First-principles data

In the lab, C (diamond, Fd-3m) at ambient pressure shows a hole mass of 1.1 m_e (300 K). When hexagonal diamond (carbon) (at 4 gigapascals) is calculated with PBEsol+D3, the hole effective mass mh* harmonically averaged over directions is 0.453 m₀.

We ran PBE on NbTaLi2O6 (#15) and found that its hole effective mass mh* harmonically averaged over directions is 1.637 m₀ and its total energy with respect to the C2-ordered phase is -0.247 meV atom⁻¹.

When VNiNaO4 (#63) is calculated with rev-vdW-DF2 (remark: doubtful), the hole effective mass mh* harmonically averaged over directions is 2.932 m₀.

As measured, GaP (F-43m) has a hole mass of 0.5 m_e (zincblende, 300 K). When zinc-blende gallium monophosphide (#216) is calculated with r2SCAN+D3(BJ), the hole effective mass mh* harmonically averaged over directions is 0.227 m₀.

When HgMgSe2 (P3m1) is calculated with PBE, the hole effective mass mh* harmonically averaged over directions is 0.148 m₀.

When Li2O (Fm-3m) (+2% biaxial strain in the (001) plane, other dimensions held) is calculated with LDA, the hole effective mass mh* harmonically averaged over directions is 1.314 m₀, the strain energy is 4.061 meV atom⁻¹ and the avg. in-plane stress (+ = tension) is 4.727 GPa.

We ran PBEsol on ordered BaTe0.25S0.75 (#221) and found that its hole effective mass mh* harmonically averaged over directions is 0.416 m₀, its max. Γ phonon freq. (computed cell) is 153.0 1/cm and its energy relative to the composition-weighted average of BaS and BaTe in their Fm-3m forms is 74.66 meV atom⁻¹.

In the lab, unstrained PbSe (Fm-3m) shows a hole mass of 0.34 m_e (weighted average). We ran PBE on rock-salt lead monoselenide (#225) (+0.75% (001) biaxial strain) and found that its hole effective mass mh* harmonically averaged over directions is 0.118 m₀, its strain energy is 1.275 meV atom⁻¹ and its avg. in-plane stress (+ = tension) is 0.892 GPa.